DFT results

Crystal	Symmetry	Method	Result
tetragonal Th₂Tl	I4/mcm	DFT-r2SCAN	superconducting gap Δ 0.038 meV; London length λL 70 nm; ξ 1700 nm; γ (with electron-phonon mass enhancement) 7.7 mJ/(K² mol of formula units); density of states at the Fermi level for both spins 0.75 per eV per atom; ħω_p 3.4 eV
orthorhombic Ta₃W	Immm	DFT-r2SCAN	superconducting gap Δ 0.23 meV; superconducting gap spread 53 %; London length λL 36 nm; ξ 360 nm; γ (with electron-phonon mass enhancement) 12 mJ/(K² mol of formula units); density of states at the Fermi level for both spins 0.85 per eV per atom
cubic MgPd₂Sb	Fm3̄m	DFT-r2SCAN	superconducting gap Δ 0.41 meV; superconducting gap spread 73 %; London length λL 45 nm; ξ 240 nm; γ (with electron-phonon mass enhancement) 5.1 mJ/(K² mol of formula units); density of states at the Fermi level for both spins 0.30 per eV per atom
La5Ru3Ga2	I213	DFT-r2SCAN	superconducting gap Δ 0.56 meV; superconducting gap spread 21 %; London length λL 130 nm; ξ 50 nm; γ (with electron-phonon mass enhancement) 29 mJ/(K² mol of formula units); density of states at the Fermi level for both spins 0.70 per eV per atom
YNiGe	Pnma	DFT-r2SCAN	superconducting gap Δ 0.073 meV; London length λL 65 nm; ξ 810 nm; γ (with electron-phonon mass enhancement) 5.5 mJ/(K² mol of formula units); density of states at the Fermi level for both spins 0.54 per eV per atom; ħω_p 3.6 eV
hexagonal ScAl₃	P6₃/mmc	DFT-r2SCAN	superconducting gap Δ 0.066 meV; London length λL 46 nm; ξ 1400 nm; γ (with electron-phonon mass enhancement) 5.5 mJ/(K² mol of formula units); density of states at the Fermi level for both spins 0.42 per eV per atom; ħω_p 5.0 eV